Calculated properties

At the PBEsol level, K6Yb3P5S20 (C2/c, #15) shows an Yb spin moment of 0.60 μB.